Computed values

Crystal	Symmetry	Method	Remark	Net magnetic moment [μB/formula unit]
Gd3Au7Sn3	P6_3/m, hexagonal	r2SCAN	-	0.00
Cu2(PO4)F	Fddd, orthorhombic	r²SCANh	-	0.00
NiC6N2H4Br2	Pmc2_1, orthorhombic	r²SCAN+rVV10	-	2.00
NaSnOF3	P2_1/c, monoclinic	HSE06	-	0.00
Co3IrPt8	C2/m, monoclinic	HISS	another spin order may be lower	9.63
La2GdAl3Te6	P1	PBEsol	another spin order may be lower	7.00
BaAlPbH	P3m1, trigonal	r²SCAN+rVV10	-	0.00
Ag4RuO5	C2/c, monoclinic	r2SCAN	-	0.00